First-principles data

[PET-OMat-S (machine-learned potential)] cubic SnCdCs2Br6 (Fm-3m): E_form = -1.38 eV per atom
[r2SCAN + spin-orbit coupling] monoclinic CuPt3Rh (P2_1/m): magneto-crystalline anisotropy energy density K_MCA = 5.24 MJ/m³, MAE = 2.4 meV per magnetic atom, μ₀H_K = 55 T, κ (magnetic hardness) = 10.77, theoretical maximum energy product = 11 kJ/m³, spin-only magnetisation = 0.24 T
[TPSS] hexagonal WZrN2 (P-6): average DOS within approximately ±0.4 eV of the Fermi level = 0.175 states/eV per atom
[r2SCAN+U+rVV10] tetragonal VTlCl4 (I4_1/amd): V_zz(Cl) = 8.99 ×10²¹ V/m², η_Q(Cl) = 0.29, magnitude of C_Q(Cl) = 17.8 MHz, frequency of the uppermost Cl NQR line = 9.01 MHz
[DFT-r2SCAN] SrLaPt2 (Amm2), (100) surface, ending in half a plane of SrPt over LaPt: displacement of surface strontium atoms away from the middle of the slab = -0.02 angstrom, displacement of surface platinum atoms away from the middle of the slab = -0.36 angstrom
[r2SCAN+rVV10] monoclinic Zn3Co2Sb4 (C2/m): E_form = 0.09 eV per atom
[DFT-r2SCAN] cubic ordered Ge0.125Si0.875 (P-43m), at a temperature of 300 K: third-order force as a percentage of the second-order force for classical thermal displacements = 14, percentage contribution of four-phonon processes to the scattering of heat-carrying phonons = 5, off-diagonal contribution to lattice thermal conductivity in percent = 0.00
[DFT-r2SCAN] orthorhombic gold(III) oxide (Fdd2): Fröhlich coupling constant α for electrons = 0.240, electron-polaron binding energy E_b = 16 meV, electron polaron effective mass = 1.0 mₑ, Fröhlich coupling constant α for holes = 0.364, h⁺ polaron binding energy = 24 meV, polaron effective mass m_p* (holes) = 2.4 mₑ
[DFT-HSE06] tetragonal SnRuLa (P4/nmm): calculated band gap E_g = 0.00 eV
[r2SCAN+rVV10] trigonal SrRbSbCl6 (P312): E_form = -1.93 eV per atom
[DFT-PBEsol] Ga3PAs2 (Cc), (010) surface, 17.8 Å film: E_vac − E_CBM = 4.21 eV
[DFT-r2SCAN] tetragonal CoFe3Y2Si4 (P-4m2): average Bader volume of Y = 14.3 Å³, average Bader volume of Fe = 13.6 Å³, average Bader volume of Co = 13.9 Å³, average Bader volume of Si = 17.0 Å³
[r2SCAN+rVV10] triclinic AuY6Br10 (P-1): atomic volume = 30.5 Å^3/atom
[DFT-r2SCAN] monoclinic Mo2YLaN6 (Pm): lowest zone-center optical phonon frequency (negative if imaginary) = 55.20 cm⁻¹, direction-averaged optical dielectric constant = 7.236, long-wavelength refractive index n_∞ averaged over polarisation directions = 2.690
[r2SCAN+rVV10] orthorhombic UBa2KSe5 (Immm): number of electrons in occupied 3p states per K atom = 6.0, potassium 3p band centre (filled states only, valence band top at zero) = -14.06 eV, number of electrons in occupied 5p states per Ba atom = 6.0, barium 5p band centre (filled states only, valence band top at zero) = -12.78 eV, number of electrons in occupied 6d states per U atom = 2.8, number of electrons in occupied 5f states per U atom = 2.9
[DFT-r2SCAN] Fe5IrPt4 (Pmmm): calculated band gap E_g = 0.00 eV